Simulation summary

| compound | symmetry | functional | result |
|---|---|---|---|
| HgTiTeO6 | Pna21, #33 | HSE06 hybrid DFT | theoretical least direct gap 3.56 eV |
| Y2NiIr3Ge4 | P-4m2 | r2SCAN meta-GGA | states at the Fermi level per eV per atom of its element (Y 4d) 0.60; states at the Fermi level per eV per atom of its element (Ni 3d) 0.43; states at the Fermi level per eV per atom of its element (Ir 5d) 0.44; states at the Fermi level per eV per atom of its element (Ge 4s) 0.025; states at the Fermi level per eV per atom of its element (Ge 4p) 0.30 |